DFT results

[r2SCAN] Au8AlGe2 (space group Immm): density of states at the Fermi level = 0.28 per eV per atom
[r2SCAN] RbMoTeO6 (space group P312), -1% uniaxial strain along [0001]: V/N = 16.8 Å³/atom
[r²SCAN shifted to the HSE06 gap] AgCrHfS4 (space group Cm, monoclinic): theoretical absorption threshold measured from the band-gap energy = 0.17 eV, direct absorption onset at α = 10 μm⁻¹ = 2.39 eV, direct absorption coefficient at 589 nm = 2.1 per μm, ideal solar conversion efficiency of a 0.5 micron thick PV cell without phonon-assisted absorption = 21.3 %
[r2SCAN] TaN2 (space group P-1, triclinic): ΔEf = -1.08 eV per atom
[r2SCAN] ordered Hf0.5Zr0.5Ge (space group R-3m, rhombohedral): density of states at the Fermi level with spin-orbit coupling = 0.20 per eV per atom
[PBEsol] ordered In0.4Ga0.2Al0.4Sb (space group R3m, rhombohedral): lowest optical-branch frequency at the BZ center (negative for an imaginary mode) = 27.58 1/cm
[r²SCAN+rVV10] GaAl2BN4 (space group I-4, tetragonal): theoretical largest eigenvalue gap in the neighborhood of the Fermi level = 3.640 eV, theoretical energy gap between occupied and unoccupied states = 3.640 eV
[r2SCAN] HfTi2NiIr2Al3 (space group Amm2): reflectance at 450 nm = 51 %, reflectance at 550 nm = 53 %, reflectance at 633 nm = 57 %, reflectance at 650 nm = 57 %
[r²SCAN+U] LuNiO3 (space group P21/c, monoclinic): energy above the convex hull = 0.0 meV/atom, calculated density = 9.10 g cm⁻³
[r2SCAN] MgNiZn (space group Imma, orthorhombic): shear modulus G = 55.7 GPa, Young's modulus E = 142 GPa, ν = 0.28, calculated density = 5.81 g cm⁻³, K = 107 GPa, A^U = 0.23
[r2SCAN] LaNiRhSnAs (space group P4/nmm, tetragonal): ε2^inter(3 eV) = 10, ε2^inter(5 eV) = 7.6
[PBEsol] MnIrCoSn (space group F-43m, cubic): ΔEf = -0.13 eV per atom